Computed values

1. Ag2As3 in C2/m: r2SCAN hull distance 56 meV per atom, atomisation energy per atom 2.81 eV atom⁻¹, D_calc 6.36 g/cm³
2. AlGaS4Sr in P4/nbm, No. 125, lithium substituting for strontium (LiSr), in the growth that favours it most: r2SCAN with HSE06 band edges (remark: further charges may be stable) formation energy with the Fermi level at midgap 0.61 eV
3. BrFeO3Sr2 in P4/nmm, No. 129: r2SCAN+U+rVV10 √⟨u²⟩ per Cartesian component for Sr at 0 K 0.040 Å, √⟨u²⟩ per Cartesian component for Fe at 0 K 0.038 Å, √⟨u²⟩ per Cartesian component for O at 0 K 0.060 Å, √⟨u²⟩ per Cartesian component for Br at 0 K 0.046 Å
4. NaOZn in C2/m, No. 12: r2SCAN electron effective mass m* 0.57 m0
5. Ag6BaY5 in Cmmm, No. 65: r2SCAN absorption cross section per unit volume of a small sphere in water from 400 to 700 nm 31 μm²/μm³, absorption cross section per unit volume of a small sphere in water from 700 to 1350 nm 8.2 μm²/μm³
6. P2Se3SnY6 in C2/m, No. 12: r2SCAN D(E_F) 0.32 per eV per atom
7. Na6OS8Si3 in P2_1/c, No. 14: r2SCAN0 formation energy from the elements -1.4 eV atom⁻¹
8. Bi2ITe in R-3m, No. 166: HSE06 with spin–orbit coupling ratio of a-axis electrical conductivity to relaxation time at 300 K without doping 13 ×10¹⁸ per Ω m s, ratio of a-axis electrical conductivity to relaxation time at 600 K without doping 18 ×10¹⁸ per Ω m s, ratio of a-axis electrical conductivity to relaxation time at 900 K without doping 21 ×10¹⁸ per Ω m s
9. InNiPaS3 in Cmcm, No. 63: r2SCAN with spin–orbit coupling valence-band spin-splitting energy 0.00 meV, linear-in-k valence-band spin-splitting parameter 0.00 eV Å, SOC-induced conduction-band spin splitting 0.00 meV, spin-splitting parameter α of the conduction band 0.00 eV Å
10. C3GdNa3O9 in Ama2, No. 40: r2SCAN electron DOS effective mass 38 m0, 300 K effective density of conduction-band states N_C 5.9e+21 cm⁻³, energy offset of the next same-spin conduction band 0.00 eV, energy of the opposite-spin conduction band minimum above the CBM 1.09 eV, hole eff. mass 3.3 m0, hole DOS effective mass 2.3 m0
11. B4Ni5Pr2 in C2/m, No. 12: r2SCAN (remark: metallic, and in good metals electrons carry most of the heat) ratio of bulk modulus to shear modulus 2.10, longitudinal sound velocity 5.81 km s⁻¹, shear wave velocity 3.13 km s⁻¹, average elastic wave velocity v_m 3.50 km s⁻¹, Debye temp. 449 K, κ_ph,min 1.2 W m⁻¹ K⁻¹
12. GaP0.511Sb0.489 in F-43m, No. 216, random-alloy phase: HSE06 theoretical E_gap with SO coupling 1.20 eV, theoretical bowing parameter b of the energy gap 2.22 eV, bowing parameter with spin-orbit coupling 2.30 eV
13. FeHfMnTi in F-43m, No. 216: r2SCAN 450 nm reflectance 42 %, 550 nm reflectance 46 %, 633 nm reflectance 44 %, 650 nm reflectance 44 %
14. Ni5Zn in Cmmm, No. 65: r2SCAN Ni 3d contribution to N(E_F) in states per eV per Ni atom 1.02, Zn 3d contribution to N(E_F) in states per eV per Zn atom 0.020
15. Ga7GeNa2 in P-4m2, No. 115: r2SCAN formation energy from the elements -0.2 eV atom⁻¹
16. Hg3MgS2Te2 in R3m, No. 160, -1% biaxial strain in the (0001) plane: PBEsol+D3(BJ) E(ε) − E(0) 1.533 meV per atom, direction-averaged in-plane stress σ_ip (positive for tension) -0.813 GPa